Computed values

Ac3SbN2 in Cmcm, 121Sb Mössbauer spectrum by r2SCAN+rVV10 -> Sb Mössbauer isomer shift with respect to InSb 0.89 mm/s, electric quadrupole interaction parameter eQV_zz for antimony -0.26 mm/s, Vzz at the Sb nucleus 0.60 ×10²¹ V/m², (Vxx − Vyy)/Vzz at the Sb site 0.07
Cu3SbS2 in C2/m, 121Sb Mössbauer effect by DFT (r2SCAN) -> Sb Mössbauer isomer shift with respect to InSb -2.00 mm/s, electric quadrupole interaction parameter eQV_zz for antimony -16.95 mm/s, Vzz at the Sb nucleus 38.7 ×10²¹ V/m², (Vxx − Vyy)/Vzz at the Sb site 0.74